Simulation summary

* ScSi–ZnSe (110) interface: r2SCAN meta-GGA interface energy E_int -0.64 J/m2
* ZrNi–AlSb (001) interface: r2SCAN meta-GGA interface energy E_int 0.43 J/m2